DFT results

HSE06+D3 gives CBrN (Pmmn) a unit-cell volume (6 atoms) of 143.8 Å³ and a volume per atom of 23.96 Å³.
DFT-r2SCAN predicts that cubic ScMgRhIr (#216) has a volume of the conventional unit cell of 250.2 Å³, a number of atoms in the cell of 16 and a volume per atom of 15.64 Å³.
DFT-r2SCAN predicts that orthorhombic La4O4Se3 (#38) has a unit-cell volume (22 atoms) of 466.2 Å³.
DFT-PBEsol predicts that TiW2Al6 (C222) has a volume of the unit cell (18 atoms) of 279.1 Å³ and a volume per atom of 15.50 Å³.
SG4 predicts that YLuLa2O6 (P-3m1) has a cell volume of 163.9 Å³ and a number of atoms in the cell of 10.
PET-OMAD-S (machine-learned potential) gives InGa3Al2N6 (Pmm2) a volume of the conventional unit cell (Z = 1) of 140.2 Å³.
DFT-r2SCAN predicts that hexagonal TiW2B4C (#194) has a volume of the unit cell of 144.5 Å³ and a number of formula units Z of 2.
r2SCAN+U gives monoclinic Be6Fe2O9 (#8) a unit cell volume (Z = 2) of 275.4 Å³ and a volume per atom of 8.100 Å³.